DFT results

BaSiSe$_{3}$ (C2/m) by HSEsol -> unit cell volume (20 atoms) 557.4 Å³
AuCu2Sn (P-6m2) by r2SCAN -> cell volume V 70.43 Å³, number of formula units Z 1, volume per atom 17.61 Å³
La$_{3}$PSe$_{2}$ (C2/m) by PET-OMAD-S (machine-learned potential) -> volume of the conventional unit cell 326.4 Å³, number of formula units Z 2
PtRh (R-3m) by PET-OMAD-S (machine-learned potential) -> cell volume (hexagonal axes, Z = 3) 85.18 Å³
InGaSbAs (Cm) by r2SCAN -> unit cell volume 459.7 Å³, number of formula units Z 4
Cu$_{2}$InGaSe$_{4}$ (I$\bar{4}$) by HISS+SOC -> unit cell volume 370.5 Å³, number of formula units Z 2
Na$_{3}$BaCa$_{2}$P$_{2}$Sb (Amm2) by r2SCAN -> conventional cell volume (18 atoms) 477.6 Å³
NbSe$_{2}$ (P$\bar{6}$m2) by r²SCAN+rVV10 -> volume of the conventional unit cell (3 atoms) 73.38 Å³, volume per atom 24.46 Å³
LuNi (Pnma) by HSE06 -> volume of the conventional unit cell (Z = 4) 149.2 Å³
SrLaS₂F (P4/nmm, #129) by PBEsol -> unit cell volume (Z = 2) 234.6 Å³, volume per atom 23.46 Å³
AlAsO$_{3}$ (R$\bar{3}$) by r²SCAN+rVV10 -> cell volume (hexagonal axes) 370.2 Å³, number of atoms in the cell 30, volume per atom 12.34 Å³
Pb$_{2}$CN$_{2}$BrCl (Cm) by HSE06 -> unit cell volume (Z = 2) 323.6 Å³
Ti4SiN3 (R-3m) by PBEsol -> unit-cell volume (hexagonal axes, 24 atoms) 259.0 Å³
La$_{4}$GeBiN (Cmcm) by r²SCAN+rVV10 -> unit-cell volume (Z = 4) 812.0 Å³, volume per atom 29.00 Å³
AgHgSI (Pmma) by r2SCAN -> cell volume 478.0 Å³, number of formula units Z 4
Ho$_{6}$IrO$_{12}$ (R$\bar{3}$) by r2SCAN -> unit cell volume (hexagonal axes, 57 atoms) 754.1 Å³, volume per atom 13.23 Å³
YAl$_{2}$GaN$_{4}$ (Pmm2) by r2SCAN -> volume of the unit cell (Z = 1) 98.49 Å³
BaSn$_{2}$ (P6/mmm) by r2SCAN -> unit cell volume 108.2 Å³, number of atoms in the cell 3
TiMoN2 (P3m1) by SevenNet-l3i5 (machine-learned potential) -> unit cell volume (Z = 1) 48.66 Å³
HfPd8Al2 (Immm) by PBEsol -> unit cell volume 333.2 Å³, number of atoms in the cell 22, volume per atom 15.15 Å³
YAgTe$_{2}$ (P$\bar{4}$2$_{1}$m) by r²SCAN+rVV10 -> unit cell volume 235.0 Å³, number of formula units Z 2
Al2Ga2SeTe5 (P1) by r2SCAN -> unit-cell volume 310.8 Å³, number of formula units Z 1
Cu2In5Sn (P4mm) by PBEsol -> unit cell volume 169.6 Å³, number of formula units Z 1
WCuNi$_{6}$ (P4/mmm) by HSEsol -> cell volume V (8 atoms) 86.58 Å³